Ca₂Bi₂O₂Se₃ in #12 was studied in r2SCAN + spin-orbit coupling (remark: The undoped crystal's own electrons and holes change the coefficient by 10 μV/K or more up to 10¹⁸ per cm³ at 900 K, and the second set's often at heavier doping and lower temperature too. Those values hang on the gap, and on giving electrons and holes the same relaxation time. r2SCAN usually makes a gap too narrow. HSE06 gives these bands a gap of 0.97 eV), where its undoped conductivity over relaxation time (best conducting, 600 K) equals 0.0053 ×10¹⁸ per Ω m s, its undoped conductivity over relaxation time (best conducting, 900 K) equals 0.13 ×10¹⁸ per Ω m s, its undoped conductivity over relaxation time (second, 600 K) equals 0.0042 ×10¹⁸ per Ω m s, its undoped conductivity over relaxation time (second, 900 K) equals 0.11 ×10¹⁸ per Ω m s, its undoped conductivity over relaxation time (third, 600 K) equals 0.00064 ×10¹⁸ per Ω m s and its undoped conductivity over relaxation time (third, 900 K) equals 0.017 ×10¹⁸ per Ω m s.
GaAlTe₃ in #9 was studied in HSE06 + spin-orbit coupling, where its undoped conductivity over relaxation time (600 K) equals 2.9e-05 ×10¹⁸ per Ω m s and its undoped conductivity over relaxation time (900 K) equals 0.0030 ×10¹⁸ per Ω m s.
Within r2SCAN + spin-orbit coupling, Zr2SeS3 in C2/m (remark: The undoped crystal's own electrons and holes change the coefficient by 10 μV/K or more up to 10¹⁹ per cm³ at 900 K, and the second set's often at heavier doping and lower temperature too. Those values hang on the gap, and on giving electrons and holes the same relaxation time. r2SCAN usually makes a gap too narrow. HSE06 gives these bands a gap of 1.26 eV) is found to have a undoped conductivity over relaxation time (600 K) of 0.0020 ×10¹⁸ per Ω m s and a undoped conductivity over relaxation time (900 K) of 0.065 ×10¹⁸ per Ω m s.
LaB2C2 in P4/mbm was studied in r2SCAN + spin-orbit coupling (remark: The undoped crystal's own electrons and holes change the coefficient by 10 μV/K or more up to 10²¹ per cm³ at 300 K, up to 10²¹ at 600 K and up to 10²¹ at 900 K, and the second set's often at heavier doping and lower temperature too. Those values, of which some even have their sign reversed, hang on the overlap, and on giving electrons and holes the same relaxation time. r2SCAN can close a real gap), where its undoped conductivity over relaxation time (a, 300 K) equals 540 ×10¹⁸ per Ω m s, its undoped conductivity over relaxation time (a, 600 K) equals 540 ×10¹⁸ per Ω m s, its undoped conductivity over relaxation time (a, 900 K) equals 540 ×10¹⁸ per Ω m s, its undoped conductivity over relaxation time (c, 300 K) equals 260 ×10¹⁸ per Ω m s, its undoped conductivity over relaxation time (c, 600 K) equals 260 ×10¹⁸ per Ω m s and its undoped conductivity over relaxation time (c, 900 K) equals 270 ×10¹⁸ per Ω m s.
Within r2SCAN + spin-orbit coupling, AgCuCdSiS₄ in #82 (remark: The undoped crystal's own electrons and holes change the coefficient by 10 μV/K or more up to 10¹⁸ per cm³ at 900 K, and the second set's often at heavier doping and lower temperature too. Those values hang on the gap, and on giving electrons and holes the same relaxation time. r2SCAN usually makes a gap too narrow. HSE06 gives these bands a gap of 2.10 eV) is found to have a undoped conductivity over relaxation time (a, 900 K) of 0.0049 ×10¹⁸ per Ω m s and a undoped conductivity over relaxation time (c, 900 K) of 0.0036 ×10¹⁸ per Ω m s.
Within r2SCAN + spin-orbit coupling, CsAg₃Se₂ in #12 (remark: The undoped crystal's own electrons and holes change the coefficient by 10 μV/K or more up to 10¹⁸ per cm³ at 600 K and up to 10¹⁹ at 900 K, and the second set's often at heavier doping and lower temperature too. Those values, of which some even have their sign reversed, hang on the gap, and on giving electrons and holes the same relaxation time. r2SCAN usually makes a gap too narrow. HSE06 gives these bands a gap of 0.94 eV) is found to have a undoped conductivity over relaxation time (best conducting, 300 K) of 0.00019 ×10¹⁸ per Ω m s, a undoped conductivity over relaxation time (best conducting, 600 K) of 0.055 ×10¹⁸ per Ω m s, a undoped conductivity over relaxation time (best conducting, 900 K) of 0.43 ×10¹⁸ per Ω m s, a undoped conductivity over relaxation time (second, 300 K) of 0.00011 ×10¹⁸ per Ω m s, a undoped conductivity over relaxation time (second, 600 K) of 0.037 ×10¹⁸ per Ω m s and a undoped conductivity over relaxation time (second, 900 K) of 0.32 ×10¹⁸ per Ω m s.
RhAsS₄ in #12 was studied in r2SCAN + spin-orbit coupling (remark: The undoped crystal's own electrons and holes change the coefficient by 10 μV/K or more up to 10¹⁹ per cm³ at 900 K, and the second set's often at heavier doping and lower temperature too. Those values hang on the gap, and on giving electrons and holes the same relaxation time. r2SCAN usually makes a gap too narrow. HSE06 gives these bands a gap of 1.41 eV), where its undoped conductivity over relaxation time (best conducting, 600 K) equals 0.0035 ×10¹⁸ per Ω m s, its undoped conductivity over relaxation time (best conducting, 900 K) equals 0.12 ×10¹⁸ per Ω m s, its undoped conductivity over relaxation time (second, 600 K) equals 0.0014 ×10¹⁸ per Ω m s, its undoped conductivity over relaxation time (second, 900 K) equals 0.039 ×10¹⁸ per Ω m s, its undoped conductivity over relaxation time (third, 600 K) equals 0.00084 ×10¹⁸ per Ω m s and its undoped conductivity over relaxation time (third, 900 K) equals 0.029 ×10¹⁸ per Ω m s.
Te₂Se in #186 was studied in HSE06 + spin-orbit coupling, where its undoped conductivity over relaxation time (a, 300 K) equals 0.00096 ×10¹⁸ per Ω m s, its undoped conductivity over relaxation time (a, 600 K) equals 0.16 ×10¹⁸ per Ω m s, its undoped conductivity over relaxation time (a, 900 K) equals 1.1 ×10¹⁸ per Ω m s, its undoped conductivity over relaxation time (c, 300 K) equals 0.00058 ×10¹⁸ per Ω m s, its undoped conductivity over relaxation time (c, 600 K) equals 0.084 ×10¹⁸ per Ω m s and its undoped conductivity over relaxation time (c, 900 K) equals 0.57 ×10¹⁸ per Ω m s.
AgCuHgSiSe4 in I-4 was studied in HSE06 + spin-orbit coupling, where its undoped conductivity over relaxation time (a, 600 K) equals 0.0018 ×10¹⁸ per Ω m s, its undoped conductivity over relaxation time (a, 900 K) equals 0.050 ×10¹⁸ per Ω m s, its undoped conductivity over relaxation time (c, 600 K) equals 0.0015 ×10¹⁸ per Ω m s and its undoped conductivity over relaxation time (c, 900 K) equals 0.040 ×10¹⁸ per Ω m s.
ScRhTe in #216 was studied in r2SCAN + spin-orbit coupling (remark: The undoped crystal's own electrons and holes change the coefficient by 10 μV/K or more up to 10¹⁹ per cm³ at 900 K, and the second set's often at heavier doping and lower temperature too. Those values hang on the gap, and on giving electrons and holes the same relaxation time. r2SCAN usually makes a gap too narrow. HSE06 gives these bands a gap of 0.91 eV), where its undoped conductivity over relaxation time (600 K) equals 0.0064 ×10¹⁸ per Ω m s and its undoped conductivity over relaxation time (900 K) equals 0.14 ×10¹⁸ per Ω m s.
WC-type TaN was studied in r2SCAN + spin-orbit coupling (remark: The undoped crystal's own electrons and holes change the coefficient by 10 μV/K or more up to 10¹⁹ per cm³ at 300 K, up to 10²⁰ at 600 K and up to 10²⁰ at 900 K, and the second set's often at heavier doping and lower temperature too. Those values hang on the overlap, and on giving electrons and holes the same relaxation time. r2SCAN can close a real gap. HSE06 gives these bands no gap), where its undoped conductivity over relaxation time (a, 300 K) equals 6.4 ×10¹⁸ per Ω m s, its undoped conductivity over relaxation time (a, 600 K) equals 10 ×10¹⁸ per Ω m s, its undoped conductivity over relaxation time (a, 900 K) equals 15 ×10¹⁸ per Ω m s, its undoped conductivity over relaxation time (c, 300 K) equals 5.9 ×10¹⁸ per Ω m s, its undoped conductivity over relaxation time (c, 600 K) equals 9.0 ×10¹⁸ per Ω m s and its undoped conductivity over relaxation time (c, 900 K) equals 12 ×10¹⁸ per Ω m s.
Within HSE06 + spin-orbit coupling, tetragonal ZrOS is found to have a undoped conductivity over relaxation time (a, 900 K) of 0.00026 ×10¹⁸ per Ω m s and a undoped conductivity over relaxation time (c, 900 K) of 0.00011 ×10¹⁸ per Ω m s.
Within r2SCAN + spin-orbit coupling, Hg3SeS2 in Cmc21 (remark: The undoped crystal's own electrons and holes change the coefficient by 10 μV/K or more up to 10¹⁹ per cm³ at 300 K, up to 10²⁰ at 600 K and up to 10²⁰ at 900 K, and the second set's often at heavier doping and lower temperature too. Those values, of which some even have their sign reversed, hang on the gap, and on giving electrons and holes the same relaxation time. r2SCAN can close a real gap. HSE06 gives these bands a gap of 0.23 eV) is found to have a undoped conductivity over relaxation time (a, 300 K) of 0.91 ×10¹⁸ per Ω m s, a undoped conductivity over relaxation time (a, 600 K) of 2.1 ×10¹⁸ per Ω m s, a undoped conductivity over relaxation time (a, 900 K) of 3.6 ×10¹⁸ per Ω m s, a undoped conductivity over relaxation time (b, 300 K) of 0.93 ×10¹⁸ per Ω m s, a undoped conductivity over relaxation time (b, 600 K) of 2.1 ×10¹⁸ per Ω m s and a undoped conductivity over relaxation time (b, 900 K) of 3.6 ×10¹⁸ per Ω m s.
Sr₃InP₃ in #62 was studied in r2SCAN + spin-orbit coupling (remark: The undoped crystal's own electrons and holes change the coefficient by 10 μV/K or more up to 10¹⁸ per cm³ at 900 K, and the second set's often at heavier doping and lower temperature too. Those values hang on the gap, and on giving electrons and holes the same relaxation time. r2SCAN usually makes a gap too narrow. HSE06 gives these bands a gap of 1.42 eV), where its undoped conductivity over relaxation time (a, 600 K) equals 6.8e-05 ×10¹⁸ per Ω m s, its undoped conductivity over relaxation time (a, 900 K) equals 0.0042 ×10¹⁸ per Ω m s, its undoped conductivity over relaxation time (b, 600 K) equals 0.00033 ×10¹⁸ per Ω m s, its undoped conductivity over relaxation time (b, 900 K) equals 0.023 ×10¹⁸ per Ω m s, its undoped conductivity over relaxation time (c, 600 K) equals 3.9e-05 ×10¹⁸ per Ω m s and its undoped conductivity over relaxation time (c, 900 K) equals 0.0022 ×10¹⁸ per Ω m s.
Within HSE06 + spin-orbit coupling, PdAg2S in Cmcm is found to have a undoped conductivity over relaxation time (300 K) of 84 ×10¹⁸ per Ω m s, a undoped conductivity over relaxation time (600 K) of 85 ×10¹⁸ per Ω m s and a undoped conductivity over relaxation time (900 K) of 87 ×10¹⁸ per Ω m s.
Within r2SCAN + spin-orbit coupling, TiCoRuAl in #216 (remark: The undoped crystal's own electrons and holes change the coefficient by 10 μV/K or more up to 10¹⁹ per cm³ at 300 K, up to 10²⁰ at 600 K and up to 10²⁰ at 900 K, and the second set's often at heavier doping and lower temperature too. Those values hang on the gap, and on giving electrons and holes the same relaxation time. HSE06 gives these bands a gap of 0.80 eV) is found to have a undoped conductivity over relaxation time (300 K) of 0.50 ×10¹⁸ per Ω m s, a undoped conductivity over relaxation time (600 K) of 4.7 ×10¹⁸ per Ω m s and a undoped conductivity over relaxation time (900 K) of 12 ×10¹⁸ per Ω m s.
Within HSE06 + spin-orbit coupling, La₃Au₃Sb₄ in #220 is found to have a undoped conductivity over relaxation time (600 K) of 0.0052 ×10¹⁸ per Ω m s and a undoped conductivity over relaxation time (900 K) of 0.11 ×10¹⁸ per Ω m s.
Within r2SCAN + spin-orbit coupling, Ba2CaBi2 in Cmc21 (remark: The undoped crystal's own electrons and holes change the coefficient by 10 μV/K or more up to 10¹⁸ per cm³ at 900 K, and the second set's often at heavier doping and lower temperature too. Those values hang on the gap, and on giving electrons and holes the same relaxation time. r2SCAN usually makes a gap too narrow) is found to have a undoped conductivity over relaxation time (600 K) of 0.0013 ×10¹⁸ per Ω m s and a undoped conductivity over relaxation time (900 K) of 0.033 ×10¹⁸ per Ω m s.
Within r2SCAN + spin-orbit coupling, MgIn₂SnAs₄ in #121 (remark: The undoped crystal's own electrons and holes change the coefficient by 10 μV/K or more up to 10¹⁸ per cm³ at 600 K and up to 10¹⁹ at 900 K, and the second set's often at heavier doping and lower temperature too. Those values hang on the gap, and on giving electrons and holes the same relaxation time. r2SCAN usually makes a gap too narrow. HSE06 gives these bands a gap of 0.85 eV) is found to have a undoped conductivity over relaxation time (a, 300 K) of 2e-05 ×10¹⁸ per Ω m s, a undoped conductivity over relaxation time (a, 600 K) of 0.014 ×10¹⁸ per Ω m s, a undoped conductivity over relaxation time (a, 900 K) of 0.16 ×10¹⁸ per Ω m s, a undoped conductivity over relaxation time (c, 300 K) of 1.9e-05 ×10¹⁸ per Ω m s, a undoped conductivity over relaxation time (c, 600 K) of 0.014 ×10¹⁸ per Ω m s and a undoped conductivity over relaxation time (c, 900 K) of 0.15 ×10¹⁸ per Ω m s.
PbFCl-type NdSeF was studied in r2SCAN + spin-orbit coupling, where its undoped conductivity over relaxation time (600 K) equals 4.2e-05 ×10¹⁸ per Ω m s and its undoped conductivity over relaxation time (900 K) equals 0.0036 ×10¹⁸ per Ω m s.
ZnInGaO₄ in #63 was studied in r2SCAN + spin-orbit coupling, where its undoped conductivity over relaxation time (900 K) equals 0.00058 ×10¹⁸ per Ω m s.
Within HSE06 + spin-orbit coupling, Cu3POSe3 in Cm is found to have a undoped conductivity over relaxation time (600 K) of 1.3e-05 ×10¹⁸ per Ω m s and a undoped conductivity over relaxation time (900 K) of 0.0016 ×10¹⁸ per Ω m s.
DyAsS in #62 was studied in HSE06, where its undoped conductivity over relaxation time (300 K) equals 3.9 ×10¹⁸ per Ω m s, its undoped conductivity over relaxation time (600 K) equals 10 ×10¹⁸ per Ω m s and its undoped conductivity over relaxation time (900 K) equals 17 ×10¹⁸ per Ω m s.
Ag₂SnSe₂S in #36 was studied in HSE06 + spin-orbit coupling, where its undoped conductivity over relaxation time (600 K) equals 0.0025 ×10¹⁸ per Ω m s and its undoped conductivity over relaxation time (900 K) equals 0.059 ×10¹⁸ per Ω m s.